Bi2 La3 P1 Sb1 Y1 in Pm by HSE06 hybrid DFT => electronic density of states near the Fermi level (within about 0.4 eV) 0.116 states/eV per atom, energy relative to the composition-weighted average of La4PSbBi2 and Y4PSbBi2 in their P2/m forms 5.652 meV atom⁻¹
LiCaIrH6 in F-43m by MACE-MPA-0 (machine-learned potential) => minimum optical phonon frequency ω_min at the Γ point (imaginary modes negative) 138.8 cm-1
H1 In1 O4 Se1 in P-1 by r2SCAN meta-GGA => indium phonon band centre 163 cm-1, hydrogen phonon band centre 1633 cm-1, selenium phonon band centre 255 cm-1, oxygen phonon band centre 428 cm-1
Np1 O4 Pm1 in P4/mbm by r2SCAN meta-GGA => formation energy per atom -3.59 eV/atom
C20F18 in C2 by HSE06+D3 (remark: doubtful) => CBM effective mass 8.63 m_0
ScPdZn4 in F-43m by r2SCAN meta-GGA => real part of the dielectric function at 633 nm -12, imaginary part of the dielectric function at 633 nm 32
P6_3/mmc Tl(10-10) on an I4/mcm SrS2(112) substrate by r²SCAN+rVV10 (remark: this method failed a lab check: work of separation) => work of separation 0.56 J m-2
Fm-3m LiCl(100) on Pm-3m BaZrO3(100) by r²SCAN+rVV10 with HSE06 band edges => barrier height for holes going from the film to the substrate -0.285 eV, barrier height for electrons going from the substrate to the film 2.93 eV
Sb3 Se4 in C2/m by optB86b-vdW => magnetic moment 0.00 μ_B/atom
chalcopyrite CdGeP2 in I-42d by r2SCAN meta-GGA => magnetic moment 0.00 μ_B/atom
B2 LaAg by BEEF-vdW => electronic density of states near the Fermi level (within about 0.2 eV) 1.175 states/eV per atom, average Fermi velocity 4.066 10⁵ m/s, Drude ħω_p (rms average over x, y and z) 4.573 eV, ρ × λ (directional average) 11.90 10⁻¹⁶ Ω m²
NpS2 in Fm-3m by r2SCAN meta-GGA => NV (300 K) 6.9e+20 cm^-3, separation of the two highest valence bands in the VBM spin channel 0.00 eV, splitting between the highest spin-up and highest spin-down valence states 0.14 eV